Computed values

crystal; space group; functional; volume of the conventional unit cell (hexagonal axes) [Å³]; number of atoms in the cell
W2VN3; No. 155; LDA; 339.1; 36